First-principles data

HISS gives BaPt2As (I-42d) (-2% uniaxial strain along [110]) a calculated electronic band gap of 0.0 eV.